First-principles data

Ni4N in Pm-3m was studied in r2SCAN, where its unit cell volume (Z = 1) equals 50.50 Å³.
Within HSE06+D3(BJ), Ga4BiSb3 in I4mm is found to have a unit cell volume (Z = 2) of 377.2 Å³.
Within r²SCAN+rVV10, NF3 in Fd-3 is found to have a cell volume of 2070 Å³ and a number of atoms in the cell of 128.
Co6Al5Ge in Cmmm was studied in PET-OMat-S (machine-learned potential), where its conventional cell volume equals 279.8 Å³, its number of atoms in the cell equals 24 and its volume per atom equals 11.66 Å³.